Crystal	Space group	Case	Functional	Remark	Result
hexagonal LiCa2Zn2P3	P6_3/mmc	-	DFT-r2SCAN	-	electron effective mass 0.24 m_e
trigonal WMo3Se4S4	P3m1	-	r²SCAN+rVV10	-	elastic constant (C11) 214 GPa; elastic constant (C12) 52.0 GPa; elastic constant (C13) 10.8 GPa; elastic constant (C33) 48.8 GPa; elastic constant (C44) 15.6 GPa; elastic constant (C14) 0.0 GPa
orthorhombic Cs2TlP	Imm2	-	r²SCAN+rVV10	-	field gradient Vzz (Cs) -13.7 ×10²¹ V/m²; field gradient's asymmetry (Cs) 0.03; quadrupole coupling size (Cs) 1.13 MHz; highest NQR line (Cs) 0.243 MHz; field gradient Vzz (Tl) 68.5 ×10²¹ V/m²; field gradient's asymmetry (Tl) 0.25
Ca2NiPd3Ge4	P-4m2	-	DFT-r2SCAN	-	states at the Fermi level per eV per atom of its element (Ca 3d) 0.34; states at the Fermi level per eV per atom of its element (Ni 3d) 0.71; states at the Fermi level per eV per atom of its element (Pd 4d) 0.26; states at the Fermi level per eV per atom of its element (Ge 4s) 0.055; states at the Fermi level per eV per atom of its element (Ge 4p) 0.48
WZ indium arsenide	-	missing indium atom (V_In)	r²SCAN+rVV10 with HSE06 band edges	-	transition level above valence band (+1/0) 0.46 eV; transition level below conduction band (+1/0) 0.00 eV
monoclinic Ba2Ir2In3Sn	Cm	-	DFT-r2SCAN	-	elastic constant (C11) 56.3 GPa; elastic constant (C12) 34.4 GPa; elastic constant (C13) 32.7 GPa; elastic constant (C22) 117 GPa; elastic constant (C23) 66.4 GPa; elastic constant (C33) 102 GPa
V4C3	Cmmm	-	DFT-r2SCAN	-	states at the Fermi level per eV per atom of its element (V 3d) 0.97; states at the Fermi level per eV per atom of its element (C 2p) 0.095
monoclinic Pd3PtGe4	Pm	-	DFT-r2SCAN	-	electrons per atom (filled shells, Pd 4d) 9.2; band centre from the Fermi level (filled shells, Pd 4d) -4.03 eV; electrons per atom (filled shells, Pt 5d) 8.9; band centre from the Fermi level (filled shells, Pt 5d) -4.28 eV; electrons per atom (filled shells, Ge 4s) 1.5; band centre from the Fermi level (filled shells, Ge 4s) -9.06 eV
rhombohedral CsS3F	R3m	-	DFT-HSE06	-	calculated band gap 3.00 eV
tetragonal Pd5Cu4Au4	I4/m	-	DFT-r2SCAN	-	mean Bader basin volume (Pd) 15.4 Å³; mean Bader basin volume (Cu) 11.0 Å³; mean Bader basin volume (Au) 17.7 Å³
Ba3MgGe2	Ibam	-	DFT-r2SCAN	-	electrons per atom (filled shells, Ba 5p) 6.0; band centre from the valence band top (filled shells, Ba 5p) -14.00 eV; electrons per atom (filled shells, Ge 4s) 1.7; band centre from the valence band top (filled shells, Ge 4s) -7.34 eV; electrons per atom (filled shells, Ge 4p) 4.4; band centre from the valence band top (filled shells, Ge 4p) -1.10 eV
cubic BP(110) with a hexagonal BN(0001) overlayer, coincidence cell 3	-	-	r²SCAN+rVV10	-	work of separation 0.311 J/m²; shortest distance across 3.32 Å; interface dipole -0.338 eV
monoclinic Na2Cu2US4	C2/m	-	DFT-r2SCAN	-	formation energy -1.22 eV/atom
B2 NiMn	Pm-3m	-	DFT-HSE06	-	bulk modulus 139 GPa
rhombohedral Cs3Tb3NpS8	R-3m	-	r²SCAN+rVV10 shifted to the HSE06 gap	4f levels left out	onset of direct absorption at 1 per μm 3.30 eV; calculated onset above band gap 0.39 eV; onset of direct absorption at 10 per μm 4.22 eV; direct absorption at 589 nm 0.00 per μm; efficiency of an ideal solar cell 0.5 μm thick by direct absorption 1.3 %
orthorhombic cobalt diarsenide (CoAs2)	Pnnm	-	HSE06 + spin-orbit coupling	-	undoped conductivity over relaxation time (300 K) 330 ×10¹⁸ per Ω m s; undoped conductivity over relaxation time (600 K) 330 ×10¹⁸ per Ω m s; undoped conductivity over relaxation time (900 K) 340 ×10¹⁸ per Ω m s
Sr3Fe2O6	R-3c	-	r²SCAN+U	-	largest spin moment within a sphere 3.98 μB; best other order less best altermagnet -9.0 meV per magnetic atom
La3Ni3Si7	Amm2	-	DFT-r2SCAN	-	formation energy -0.77 eV/atom
rhombohedral MgSc2SnO6	R3	-	RPA@r²SCAN	doubtful: it includes the strain energy of another functional's geometry	formation energy -3.09 eV/atom
FePS	P21/c	S vacancy, in the growth that favours it most	r²SCAN with HSE06 band edges	-	formation energy with Fermi level at valence band top (charge +1) 2.44 eV; formation energy with Fermi level at valence band top (charge 0) 3.40 eV; formation energy with Fermi level at valence band top (charge -1) 4.39 eV; formation energy with Fermi level at valence band top (charge -2) 5.67 eV
trigonal ordered Cd0.2Zn0.8S(11-20) surface	P3m1	outermost layer CdZn4S5, subsurface CdZn4S5	DFT-r2SCAN	-	surface energy 0.42 J/m2
LiPu2S3	Immm	-	DFT-r2SCAN	-	sizes of spin moments (with spin-orbit coupling, Pu) 4.75 μB; net spin moment (with spin-orbit coupling) 10.68 μB per formula unit
tetragonal Ag2HgSiS4	I-42m	-	SCAN	-	calculated band gap 0.73 eV
tetragonal Ca3MgAg2	P4/mmm	neutral missing calcium atom (V_Ca) (8-fold site), 24-site supercell, all Δμ = 0 relative to the elemental phases	DFT (LDA)	doubtful: it includes the strain energy of another functional's geometry	formation energy 1.94 eV